compound  symmetry  system  method  E$_{vac}$ − E$_{CBM}$ [eV]
CaMgS$_{2}$(001) slab  #63  16.4 Å film  DFT-HSE06  1.62